We ran RPA, on RPBE's structures on a (010)-oriented NbMo surface [Cmmm, No. 65] (sites: 1) and found that its adsorption energy of N in the RPA is -1.79 eV.